Calculated properties

r2SCAN predicts that Ca₂NiZn₂ in C2/m has a Fermi-level density of states of 0.62 per eV per atom.

r2SCAN+rVV10 gives Pd₁₃Te₃(100) on top of ScPd₃(100) a work of separation of 3.42 J/m², a shortest interatomic distance across the interface of 2.69 Å and an interfacial contact potential of 0.62 eV.

r2SCAN predicts that Zn₃(AsO₄)₂ in P2₁/c has a splitting of the top two valence bands of 0.00 eV.

r2SCAN predicts that Ca₄Zr₃PbO₁₂ in Im3̄m (remark: without LO-TO splitting) has a highest optical phonon frequency at Γ of 851 cm⁻¹.

vdW-DF3-opt2 gives HfTe₂ in P3̄m1 a ρ_calc of 8.12 g/cc, an energy above the lowest-energy combination of other phases of -88 meV/atom and a DOS at the Fermi level of 0.29 per eV per atom.

r2SCAN gives W2Ir5Pt in Amm2 a reflection dip wavelength λ_dip of 630 nm and a reflectance at the local minimum of the reflection spectrum of 55 %.

r2SCAN with HSE06's shift predicts that melt-quenched amorphous Sb–Te–Se (34 at.% Sb, 39 at.% Te and 27 at.% Se) (remark: a learned potential made the glass; this method failed a lab check: Tauc gap, between like materials) has a calculated Tauc optical gap of 0.853 eV.

GW (G₀W₀@HSE06) predicts that C10H10Br4N2Pt in C2/m (on the lattice of C10H10Cl4N2Pt) has a calculated band gap of 2.94 eV.